{"compound": "HfSc₂CaS₆", "space_group": "R3", "method": "r2SCAN", "E_hull [meV/atom]": 53, "cohesive energy Ec [eV per atom]": 5.50, "density [g cm⁻³]": 3.74, "formation energy E_f calculated with spin–orbit coupling (SOC) [eV per atom]": -2.081}